Simulation summary

| Formula | Space group | Functional | Remark | Net magnetic moment [μB per formula unit] |
|---|---|---|---|---|
| wurtzite InP | P63mc | r2SCAN+rVV10 | - | 0.00 |
| Cr4AgZnTe8 | F-43m | PBEsol | another spin order may be lower | 11.41 |
| Cr2F5 | No. 2 | PBE | - | 0.00 |
| Zr2CuAl | No. 225 | PBE | - | 0.00 |
| LuMn3CoC | No. 191 | PBE | another spin order may be lower | 7.04 |
| TiMoRe2 | No. 225 | r2SCAN | - | 0.00 |
| PdS2O7 | No. 14 | r2SCAN | - | 0.00 |
| BaTiOF4 | Pbcm | r2SCAN | - | 0.00 |
| Co3Pt | No. 166 | r2SCAN | - | 6.06 |
| BeGa2S4 | No. 111 | HSEsol | - | 0.00 |
| LaAsTe | No. 11 | r2SCAN+D4 | - | 0.00 |
| VFe2Zn3 | No. 123 | LDA | another spin order may be lower | 4.59 |
| HfPt2 | No. 139 | r2SCAN | - | 0.00 |
| Mn2CoIn | F-43m | LDA | doubtful; another spin order may be lower | 2.02 |
| ZrTa2B4As2 | No. 71 | r2SCAN | - | 0.00 |
| CaFe2Cl6 | No. 12 | r2SCAN+U+rVV10 | - | 0.00 |
| Fe13Sb3 | No. 221 | r2SCAN | - | 34.42 |
| MgVMnH6 | No. 216 | r2SCAN | - | 2.00 |
| AcBiFe2O6 | No. 8 | r2SCAN | - | 0.00 |
| CsLuSe2 | No. 194 | r2SCAN | - | 0.00 |
| NiPd2Cd | No. 123 | PBEsol | - | 0.83 |
| U2Ir3Ga | No. 57 | r2SCAN | - | 0.00 |
| Co21Ge2B6 | No. 225 | r2SCAN | - | 24.79 |
| ReBr3 | No. 166 | r2SCAN+rVV10 | - | 0.00 |